DFT results

| crystal | space group | system | theory | remark | result |
|---|---|---|---|---|---|
| beta-silicon nitride | P6_3/m | complex formed by a B-on-Si substitution and a Ti-on-Si substitution | HSE | shallow levels aren't counted | highest stable charge 0 e; lowest stable charge -2 e |
| zincblende zinc sulfide | F-43m | complex formed by a Cl-on-S substitution and a vacancy on the S sublattice | HSE | shallow levels aren't counted | highest stable charge 3 e |
| bixbyite indium oxide | Ia-3 | complex formed by a C-on-O substitution and a Ti-on-In substitution | HSE | C_O–Ti_In(+7) has rearranged away from the named sites; the host may rearrange around C_O–Ti_In(+7); C_O–Ti_In(+7) may not be converged; shallow levels aren't counted | highest stable charge 7 e |
| monoclinic gallium oxide | - | O self-interstitial | HSE | shallow levels aren't counted | highest stable charge 1 e; lowest stable charge -2 e |
| zincblende gallium arsenide | - | complex formed by a Be-on-Ga substitution and a Cu-on-Ga substitution | HSE | shallow levels aren't counted | highest stable charge 0 e; lowest stable charge -3 e |